First-principles data

| formula | space group | case | functional | remark | result |
|---|---|---|---|---|---|
| BaMg2RhH8 | R-3m | - | r2SCAN+rVV10 | - | magnetic moment 0.0 μB/atom |
| monoclinic Hg2As3Br | C2/c, no. 15 | - | an independent-particle absorption spectrum (r2SCAN+rVV10, shifted to HSE06's gap) | - | electronic permittivity by independent particles 11.21; spread of the onset of absorption between polarisations 0.17 eV; birefringence at 1310 nm 0.271; refractive index at 1310 nm 3.47; calculated height of the onset of absorption above the band gap 0.39 eV |
| ReO3-type CaHfF6 | - | compare: mixture | BEEF-vdW against the same mixture | - | energy in BEEF-vdW above the mixture of its competing phases -62 meV per atom |
| GdAcIr3Ga | R3m | - | r2SCAN | - | density 14.86 g/cm³; cohesive energy 6.01 eV/atom; states at Fermi level 0.36 per eV per atom |
| PbSeF6 | R-3 | - | HSE06 | - | calculated least direct gap 5.01 eV |
| monoclinic Ra2LaI2Br5 | P2_1/m, no. 11 | - | r2SCAN, of the electrons alone | - | birefringence 0.059; refractive index 1.993 |
| orthorhombic Li2Mg5B4N8 | I222, no. 23 | - | r2SCAN | - | density 1.84 g/cm³; energy above competing phases 58 meV/atom; cohesive energy 4.98 eV/atom |
| cubic Th4As3P | Im-3m, no. 229 | - | r2SCAN | - | density of states within about 0.4 eV of the Fermi level 0.688 states/eV per atom; shear modulus (Hill average) 36.79 GPa; Young's modulus (Hill average) 98.66 GPa; Poisson's ratio (Hill average) 0.341; longitudinal speed of sound in a polycrystal 3.850 km/s; transverse speed of sound in a polycrystal 1.891 km/s |
| orthorhombic NbTaMo2 | Cmmm, no. 65 | - | PET-OMAD-S (machine-learned potential) | - | bulk modulus 210 GPa |
| BaCuBSe3 | Pmn21 | - | r2SCAN | - | formation energy -0.9 eV/atom |
| cubic Ba2CrVO6 | Fm-3m, no. 225 | - | r2SCAN | - | density 6.46 g/cm³; cohesive energy 5.77 eV/atom |
| Ra2TiTaO6 | Fm-3m | - | r2SCAN | - | density 9.29 g/cm³; energy above competing phases -13 meV/atom; cohesive energy 6.47 eV/atom; states at Fermi level 0.22 per eV per atom |
| tetragonal TiRuPtSi2 | I-4m2, no. 119 | - | PET-OMat-S (machine-learned potential) | without LO-TO splitting | highest zone-center phonon 566 cm-1 |
| GaAl3N4 | P-4m2 | +1% uniaxial strain along [001] | PBEsol | - | transverse speed of sound in a polycrystal 5.372 km/s; elastic Debye temperature 805.3 K |
| cubic Li4I3Cl | Pm-3m, no. 221 | - | r2SCAN | doubtful: the cell and its end members may not have kept one structure | energy of mixing from LiCl and LiI in the Fm-3m structure 55.54 meV/atom |
| hexagonal MgMnVTe3 | P-6c2, no. 188 | double counting: following, kelvin: 600 | PBEsol+DMFT at 600 K, paramagnetic | - | paramagnet's gap by DMFT 0.6 eV; paramagnet's largest lasting local moment along one axis by DMFT 4.8 μB; largest instantaneous local moment along one axis by DMFT 4.79 μB |